First-principles data

formula	space group	case	functional	remark	result
ScSn2TaO6	Fm-3m	-	TPSS	-	cell volume per atom 13.4 Å³/atom
Pd₄Pt₅Sn₄	I4/m	-	DFT (r2SCAN)	-	imaginary part of the interband dielectric function at 3 eV 13; imaginary part of the interband dielectric function at 5 eV 8.5
Gd2Si2O7	C2/m	at 300 K	DFT (r2SCAN)	-	100 × F_cubic/F_harmonic at classical thermal displacements 14; 4ph percentage of the scattering rate of heat-carrying modes 16; coherence contribution to lattice thermal conductivity in percent 4
GaSF	Pnnm	-	r²SCAN+rVV10	-	cell volume per atom 17.2 Å³/atom
Li₂AcPuO₆	R3̄	-	DFT (r2SCAN)	-	Pu spin moment magnitude (with SOC) 1.08 μB
ZnTeO₄	Pnc2	-	DFT (r2SCAN)	-	Fröhlich coupling constant α for electrons 1.16; electron polaron binding energy Ep 78 meV; electron-polaron mass m_pol 0.35 m₀; Fröhlich electron-phonon coupling parameter for holes 3.39; polaronic binding energy of a hole 230 meV; polaron-renormalised hole mass 4.8 m₀
LaZnGeH	P3m1	-	r²SCAN+rVV10	-	r2SCAN-BTE phonon thermal conductivity at room temperature, maximised over all directions 10.93 W/(m·K)
Sr₂RuCuN	P4/mmm	-	DFT (r2SCAN)	-	imaginary part of the interband dielectric function at 3 eV 6.1; imaginary part of the interband dielectric function at 5 eV 4.2
SiC (111)A [F4̄3m]/BP (111)B [F4̄3m], lattice match 4	-	-	r²SCAN+rVV10	-	work of separation 5.57 J/m²; minimum atom–atom separation across the interface 1.83 Å; interfacial dipole shift -1.21 eV
Mg₃Sn₂	R3̄c	-	DFT (r2SCAN)	-	cell volume per atom 25.1 Å³/atom
NbBe₃	R3̄m	-	DFT (r2SCAN)	-	imaginary part of the interband dielectric function at 0.5 eV 60; imaginary part of the interband dielectric function at 0.75 eV 54; imaginary part of the interband dielectric function at 1 eV 38; imaginary part of the interband dielectric function at 1.25 eV 36; imaginary part of the interband dielectric function at 1.5 eV 32; imaginary part of the interband dielectric function at 2 eV 21
V9Ga2Sn	Pmmm	119Sn Mössbauer spectrum	DFT (r2SCAN)	-	Sn Mössbauer shift δ (w.r.t. CaSnO₃ or SnO₂) 1.47 mm/s; nuclear quadrupole splitting of Sn -0.11 mm/s; Vzz at the Sn nucleus 1.20 ×10²¹ V/m²; tin electric field gradient (EFG) asymmetry parameter 0.68
Mg₆RhAg₂	P3̄m1	-	PET-MAD-S 1.6 (machine-learned potential)	-	formation energy from the elements -0.21 eV/atom
La2Ni3IrGe4	Cmm2	In substituting for Ge (next to 2 Ir and 2 Ni), 1 in 12	optB88-vdW	-	electronic DOS in a window of about ±0.4 eV centered on the Fermi energy 0.701 states/eV per atom
La2ScAg3	P4/mmm	on the lattice of Ca2ScAg3	hybrid DFT (HSE06)	-	computed bandgap 0.00 eV
NaPuAs2O7	P1	-	r²SCAN+U	-	cell volume per atom 15.5 Å³/atom
Sc2Ti2O7	C2/m	-	DFT (r2SCAN)	without LO-TO splitting	top zone-centre optical mode 886 cm⁻¹
Y5Te7	C2/m	-	r²SCAN+rVV10	-	bulk modulus K 55 GPa
BaCa₂Au₆	Immm	-	DFT (r2SCAN)	-	imaginary part of the interband dielectric function at 3 eV 8.2; imaginary part of the interband dielectric function at 5 eV 5.8
Ta₃NbW₂Cu₂	Pmm2	-	hybrid DFT (HSE06)	-	computed bandgap 0.00 eV
MnGaIrO6	C2/c	at 300 K	r²SCAN+U	-	κL,a 11 W/(m·K); b-axis lattice thermal conductivity 12 W/(m·K); lattice thermal conductivity κl in the c direction 8.2 W/(m·K)
Ga₂Al₂P₃Sb	P3m1	-	DFT (PBEsol)	-	wavenumber of the lowest-lying optical phonon at the Brillouin zone centre (negative if imaginary) 44.48 cm⁻¹
Ca(HF)(AsF₆)₂	P2₁/c	-	DFT (r2SCAN)	-	unsigned quadrupole coupling constant (QCC) of H 0.295 MHz; highest ν_NQR(H) 0.222 MHz
SrAuGe₃	I4mm	-	DFT (r2SCAN)	-	Vzz at the Sr nucleus 1.30 ×10²¹ V/m²; strontium electric field gradient (EFG) asymmetry parameter 0.00; unsigned quadrupole coupling constant (QCC) of Sr 9.62 MHz; highest ν_NQR(Sr) 1.60 MHz
K(NH3)2Cl	C2/c	-	r²SCAN+rVV10	-	conduction-band effective mass 0.48 m₀
Ta3V8In	P3m1	-	DFT (r2SCAN)	metallic, and in good metals electrons carry most of the heat	K/μ 3.21; vl 5.18 km s⁻¹; transverse sound velocity 2.43 km s⁻¹; mean sound velocity vm 2.74 km s⁻¹; characteristic Debye temperature Θ 330 K; theoretical minimum κL 0.91 W/(m·K)
D019 WCo₃	-	-3% [0001] uniaxial strain, lateral dimensions fixed	WC	-	electronic DOS in a window of about ±0.2 eV centered on the Fermi energy 0.780 states/eV per atom; spin polarization near EF -2.20 %; highest spin magnetic moment among all atomic sites 0.275 μB
Zr₅Bi₃S	P6₃/mcm	-	DFT (r2SCAN)	-	imaginary part of the interband dielectric function at 0.5 eV 62; imaginary part of the interband dielectric function at 0.75 eV 39; imaginary part of the interband dielectric function at 1 eV 35; imaginary part of the interband dielectric function at 1.25 eV 42; imaginary part of the interband dielectric function at 1.5 eV 34; imaginary part of the interband dielectric function at 2 eV 17
BaGeN₂	P4/nmm	-	DFT (PBEsol)	-	C33 177.1 GPa; C44 37.23 GPa; Poisson's ratio νH in the Hill approximation 0.367
Ta₂Co₂InSb	I4̄2d	-	DFT (r2SCAN)	-	occupation n_5p per In atom 2.6; occupied In 5p band center relative to the valence band maximum -2.30 eV; occupation n_5s per Sb atom 1.4; occupied Sb 5s band center relative to the valence band maximum -10.40 eV; occupation n_5p per Sb atom 3.5; occupied Sb 5p band center relative to the valence band maximum -3.94 eV
Ba₂RhOF₆	Cc	-	DFT (r2SCAN)	-	vibrational free energy at 50 K 46 meV per atom; vibrational free energy at 100 K 44 meV per atom; vibrational free energy at 200 K 29 meV per atom; vibrational free energy at 298 K 5 meV per atom; vibrational free energy at 600 K -108 meV per atom; vibrational free energy at 1000 K -316 meV per atom
amorphous Si79Ti13Al8 oxide	-	-	r²SCAN+rVV10	a learned potential made the glass	dielectric constant (electronic part) 2.34; static dielectric constant κ 4.45